Sc2HfIr3 (P4/mmm) was studied in r²SCAN, where its scandium 3d density of states at the Fermi energy per eV per scandium atom equals 0.19, its hafnium 5d density of states at the Fermi energy per eV per hafnium atom equals 0.37 and its iridium 5d density of states at the Fermi energy per eV per iridium atom equals 0.24.

La2CoPt3Si4 (No. 115) was studied in r²SCAN, where its lanthanum 5d density of states at the Fermi energy per eV per lanthanum atom equals 0.60, its lanthanum 4f density of states at the Fermi energy per eV per lanthanum atom equals 0.077, its cobalt 3d density of states at the Fermi energy per eV per cobalt atom equals 0.59, its platinum 5d density of states at the Fermi energy per eV per platinum atom equals 0.19 and its silicon 3p density of states at the Fermi energy per eV per silicon atom equals 0.31.

CaMnC (P4/nmm) was studied in r2SCAN+rVV10, where its calcium 3d density of states at the Fermi energy per eV per calcium atom equals 0.18, its manganese 3d density of states at the Fermi energy per eV per manganese atom equals 0.41 and its carbon 2p density of states at the Fermi energy per eV per carbon atom equals 0.090.

Within r²SCAN, NiPt5Cu6 (Immm) is found to have a nickel 3d density of states at the Fermi energy per eV per nickel atom of 1.71, a platinum 5d density of states at the Fermi energy per eV per platinum atom of 0.53 and a copper 3d density of states at the Fermi energy per eV per copper atom of 0.29.

Within r²SCAN, Hf10AgSb5 (No. 97) is found to have a hafnium 5d density of states at the Fermi energy per eV per hafnium atom of 0.67, a silver 4d density of states at the Fermi energy per eV per silver atom of 0.091, an antimony 5s density of states at the Fermi energy per eV per antimony atom of 0.012 and an antimony 5p density of states at the Fermi energy per eV per antimony atom of 0.082.

ScRh5In4 (No. 123) was studied in r²SCAN, where its scandium 3d density of states at the Fermi energy per eV per scandium atom equals 0.30, its rhodium 4d density of states at the Fermi energy per eV per rhodium atom equals 0.67, its indium 5s density of states at the Fermi energy per eV per indium atom equals 0.021 and its indium 5p density of states at the Fermi energy per eV per indium atom equals 0.24.

Within r²SCAN, Sc2Ni4ZnGa3 (No. 115) is found to have a scandium 3d density of states at the Fermi energy per eV per scandium atom of 0.65, a nickel 3d density of states at the Fermi energy per eV per nickel atom of 0.37, a zinc 3d density of states at the Fermi energy per eV per zinc atom of 0.013, a gallium 4s density of states at the Fermi energy per eV per gallium atom of 0.041 and a gallium 4p density of states at the Fermi energy per eV per gallium atom of 0.36.

Ca2FeIr3Si4 (No. 115) was studied in r²SCAN, where its calcium 3d density of states at the Fermi energy per eV per calcium atom equals 0.34, its iron 3d density of states at the Fermi energy per eV per iron atom equals 1.22, its iridium 5d density of states at the Fermi energy per eV per iridium atom equals 0.45 and its silicon 3p density of states at the Fermi energy per eV per silicon atom equals 0.35.

Sc2Ni6Al (No. 164) was studied in r²SCAN, where its scandium 3d density of states at the Fermi energy per eV per scandium atom equals 0.30, its nickel 3d density of states at the Fermi energy per eV per nickel atom equals 0.52 and its aluminum 3p density of states at the Fermi energy per eV per aluminum atom equals 0.30.

Within r²SCAN, Y3NiZn3 (No. 44) is found to have an yttrium 4d density of states at the Fermi energy per eV per yttrium atom of 1.10, a nickel 3d density of states at the Fermi energy per eV per nickel atom of 0.40 and a zinc 3d density of states at the Fermi energy per eV per zinc atom of 0.012.

Fe6Rh3N (R-3m) was studied in r²SCAN, where its iron 3d density of states at the Fermi energy per eV per iron atom equals 0.69, its rhodium 4d density of states at the Fermi energy per eV per rhodium atom equals 0.53 and its nitrogen 2p density of states at the Fermi energy per eV per nitrogen atom equals 0.30.

Within r²SCAN, TiAgAl (Cmcm) is found to have a titanium 3d density of states at the Fermi energy per eV per titanium atom of 0.81, a silver 4d density of states at the Fermi energy per eV per silver atom of 0.041 and an aluminum 3p density of states at the Fermi energy per eV per aluminum atom of 0.17.

Ba5Al5Bi (No. 187) was studied in r²SCAN, where its barium 5d density of states at the Fermi energy per eV per barium atom equals 0.25, its aluminum 3p density of states at the Fermi energy per eV per aluminum atom equals 0.13, its bismuth 6s density of states at the Fermi energy per eV per bismuth atom equals 0.006 and its bismuth 6p density of states at the Fermi energy per eV per bismuth atom equals 0.025.

Within r²SCAN, La2IrGa7 (No. 115) is found to have a lanthanum 5d density of states at the Fermi energy per eV per lanthanum atom of 0.51, a lanthanum 4f density of states at the Fermi energy per eV per lanthanum atom of 0.093, an iridium 5d density of states at the Fermi energy per eV per iridium atom of 0.72, a gallium 4s density of states at the Fermi energy per eV per gallium atom of 0.044 and a gallium 4p density of states at the Fermi energy per eV per gallium atom of 0.19.

Within r²SCAN, CaYbNi4Ge2 (No. 187) is found to have a calcium 3d density of states at the Fermi energy per eV per calcium atom of 0.23, an ytterbium 5d density of states at the Fermi energy per eV per ytterbium atom of 0.31, an ytterbium 4f density of states at the Fermi energy per eV per ytterbium atom of 2.06, a nickel 3d density of states at the Fermi energy per eV per nickel atom of 0.50, a germanium 4s density of states at the Fermi energy per eV per germanium atom of 0.023 and a germanium 4p density of states at the Fermi energy per eV per germanium atom of 0.41.

Ca3Bi2F (No. 62) was studied in r2SCAN+rVV10, where its calcium 3d density of states at the Fermi energy per eV per calcium atom equals 0.075, its bismuth 6s density of states at the Fermi energy per eV per bismuth atom equals 0.005, its bismuth 6p density of states at the Fermi energy per eV per bismuth atom equals 0.31 and its fluorine 2p density of states at the Fermi energy per eV per fluorine atom equals 0.002.

Within r²SCAN, Sc6Au2ON (No. 225) is found to have a scandium 3d density of states at the Fermi energy per eV per scandium atom of 1.11, a gold 5d density of states at the Fermi energy per eV per gold atom of 0.12, an oxygen 2p density of states at the Fermi energy per eV per oxygen atom of 0.009 and a nitrogen 2p density of states at the Fermi energy per eV per nitrogen atom of 0.013.

Within r²SCAN, Nb5ZnB2 (I4/mcm) is found to have a niobium 4d density of states at the Fermi energy per eV per niobium atom of 0.74, a zinc 3d density of states at the Fermi energy per eV per zinc atom of 0.049 and a boron 2p density of states at the Fermi energy per eV per boron atom of 0.15.

Ca2Ni4Ge3Sb (P-4m2) was studied in r²SCAN, where its calcium 3d density of states at the Fermi energy per eV per calcium atom equals 0.31, its nickel 3d density of states at the Fermi energy per eV per nickel atom equals 0.56, its germanium 4s density of states at the Fermi energy per eV per germanium atom equals 0.052, its germanium 4p density of states at the Fermi energy per eV per germanium atom equals 0.43, its antimony 5s density of states at the Fermi energy per eV per antimony atom equals 0.058 and its antimony 5p density of states at the Fermi energy per eV per antimony atom equals 0.25.

Nb12Au3Al (No. 47) was studied in r²SCAN, where its niobium 4d density of states at the Fermi energy per eV per niobium atom equals 1.59, its gold 5d density of states at the Fermi energy per eV per gold atom equals 0.31 and its aluminum 3p density of states at the Fermi energy per eV per aluminum atom equals 0.33.

Ag4Zn (No. 166) was studied in r²SCAN, where its silver 4d density of states at the Fermi energy per eV per silver atom equals 0.035 and its zinc 3d density of states at the Fermi energy per eV per zinc atom equals 0.005.

Within r²SCAN, Mg4Pd5Sn6 (No. 160) is found to have a palladium 4d density of states at the Fermi energy per eV per palladium atom of 0.18, a tin 5s density of states at the Fermi energy per eV per tin atom of 0.061 and a tin 5p density of states at the Fermi energy per eV per tin atom of 0.60.

Within r²SCAN, Ru2GeP (No. 14) is found to have a ruthenium 4d density of states at the Fermi energy per eV per ruthenium atom of 0.43, a germanium 4s density of states at the Fermi energy per eV per germanium atom of 0.014, a germanium 4p density of states at the Fermi energy per eV per germanium atom of 0.10 and a phosphorus 3p density of states at the Fermi energy per eV per phosphorus atom of 0.10.

Within r²SCAN, Ba5MgZn4 (P4/mmm) is found to have a barium 5d density of states at the Fermi energy per eV per barium atom of 0.93 and a zinc 3d density of states at the Fermi energy per eV per zinc atom of 0.005.